Computed values

r²SCAN gives AuMg2Na (Fm-3m) a spin polarisation of the current, negative for the minority spin of 0.0 %. r2SCAN+U gives FeNi4Li4O9 (C2/m) a volume of 8.5 Å³ per atom. r²SCAN predicts that PdCs3F5 (Pnma) has a volume of 24.9 Å³ per atom. r²SCAN predicts that SbHCO (Pmn2_1) has a volume of 12.3 Å³ per atom. GGA-PBEsol gives AlScN2 (R-3m) (biaxially strained by -0.8% in the (0001) plane) a lowest optical phonon at the zone centre (negative if imaginary) of 220.4 cm⁻¹, a mean lattice thermal conductivity at 300 K of 29.34 W/(m K), a lattice thermal conductivity across the c axis at 300 K of 29.66 W/(m K), a lattice thermal conductivity along the c axis at 300 K of 28.70 W/(m K) and a mean lattice thermal conductivity at 300 K with a single isotope of each element of 29.35 W/(m K). r²SCAN gives GdAsP4 (P2_1/m) an energy of formation of -0.62 eV per atom. r2SCAN (Freysoldt) gives 10^17.6 cm⁻³ Si in AlGaN with 90% Al, grown at 1300 °C and Δμ(N) = −0.18 eV a log10 of the free electrons per cm³ of 17.13 and a supersaturation of the donor of -0.0965 eV. GGA-PBE gives IrCuB (Fdd2) a bulk modulus of 192 GPa. PBE+D3(BJ) gives an ultrathin sheet of niobium diselenide (NbSe2) (P6_3/mmc) (layer count 2) a cleavage energy of 0.58 J/m². GGA-PBEsol predicts that BeTe (F-43m) has a bulk modulus of 61 GPa. As measured, BeTe (F-43m) has a bulk modulus of 66.8 GPa. r²SCAN predicts that NaK2SbF6 (Fm-3m) has a density of 3.30 g/cm³, an energy above competing phases of 102 meV/atom and a cohesive energy of 3.81 eV/atom. PET-OMat-S (machine-learned potential) predicts that Ti2TaC2N (P-3m1) has an elastic constant C44 of 180.8 GPa, a Poisson's ratio (Hill average) of 0.241, a longitudinal speed of sound in a polycrystal of 7.608 km/s, a transverse speed of sound in a polycrystal of 4.442 km/s and an elastic Debye temperature of 672.3 K.